DFT-r2SCAN gives SrLaSn in P6_3/mmc, hexagonal a plasma frequency of 3.27 eV, an rms band velocity at the Fermi level of 4.23 ×10⁵ m/s, an electrical resistivity times electron MFP of 20.3 ×10⁻¹⁶ Ω m², a minimum plasma energy ħω_p of 2.66 eV, a max. plasma freq. of 4.24 eV and a product of resistivity and electron mean free path along the most favourable axis of 11.9 ×10⁻¹⁶ Ω m².